PBE+U gives Eu₂AgAl₆Si₄ (space group R-3m, No. 166) a net magnetic moment of 0.00 μB/formula unit. PBEsol+SOC gives Fe7InC2 (space group Fm-3m) (remark: another spin order may be lower) a net magnetic moment of 11.76 μB/formula unit. r2SCAN meta-GGA predicts that Y₂NbO₅ (space group C2/m, No. 12) has a net magnetic moment of 0.00 μB/formula unit. DFT (PBEsol) predicts that LiAsSe₂ (space group Cm, No. 8) has a net magnetic moment of 0.00 μB/formula unit. r2SCAN meta-GGA predicts that Sc₁₆Ge₁₁Se (space group P-4, No. 81) (remark: the magnetic order is undecided) has a net magnetic moment of 1.91 μB/formula unit. r2SCAN+rVV10 gives BaAuTeF (space group P4₂/ncm, No. 138) a net magnetic moment of 0.00 μB/formula unit. DFT (PBEsol) gives Au6Mn5 (space group Immm) (remark: not the ground state) a net magnetic moment of 20.18 μB/formula unit. DFT (PBEsol) predicts that Zr₆Cr₃Ir₂Pt (space group Cmmm, No. 65) (remark: another spin order may be lower) has a net magnetic moment of 2.20 μB/formula unit. DFT (PBE) predicts that Pr3Ni4Ge4 (space group Immm) (remark: 4f moments left out) has a net magnetic moment of 0.00 μB/formula unit. r2SCAN+rVV10 predicts that Ni2MnTe3 (space group P21/m) has a net magnetic moment of 2.50 μB/formula unit. r2SCAN+rVV10 gives AgMnF₉ (space group P-3, No. 147) (remark: the magnetic order is undecided) a net magnetic moment of 3.00 μB/formula unit. HSE06 hybrid DFT gives Ta₂Co₃NiSi₄ (space group C222, No. 21) (remark: doubtful: the cell isn't fully relaxed; another spin order may be lower) a net magnetic moment of 3.54 μB/formula unit. r2SCAN meta-GGA predicts that Sr₃Ru₂O₇ (space group I4/mmm, No. 139) (remark: the magnetic order is undecided) has a net magnetic moment of 4.10 μB/formula unit. DFT (PBE) gives FeGaSn (space group Cmce, No. 64) (remark: another spin order may be lower) a net magnetic moment of 2.11 μB/formula unit. r2SCAN+rVV10 gives CsInSiS₄ (space group P4/nbm, No. 125) a net magnetic moment of 0.00 μB/formula unit. r2SCAN meta-GGA gives YIrH₆ (space group P3₂21, No. 154) a net magnetic moment of 0.00 μB/formula unit.